Simulation summary

With r2SCAN+U+rVV10, we obtain for K₂PbCrCl₆ (P-1) a magnitude of the Cr spin magnetic moment with spin-orbit coupling of 3.42 Bohr magnetons.

With HSE06 + SOC, we obtain for In0.875Al0.125P/In0.875Ga0.125As on InP(001) a conduction-band offset (second layer minus the first layer) of -0.628 eV, a valence-band offset (first layer minus the second layer) of -0.575 eV, a calculated band gap of the first layer of 1.573 eV and a calculated band gap of the second layer of 0.369 eV.

With r2SCAN+rVV10, we obtain for Cr2Te2Se (R-3m) a V_zz at the Cr nucleus of 0.40 ×10²¹ V/m², an EFG asymmetry parameter η at the Cr site of 0.00, an absolute value of eQV_zz/h at the chromium nucleus of 1.46 MHz, a maximum chromium nuclear quadrupole resonance (NQR) frequency of 0.732 MHz, a V_zz at the Te nucleus of -11.9 ×10²¹ V/m² and an EFG asymmetry parameter η at the Te site of 0.00.

With r²SCAN, we obtain for amorphous W70Si20P10 (remark: a learned potential made the glass) a specific mass of 15.0 g/cm3.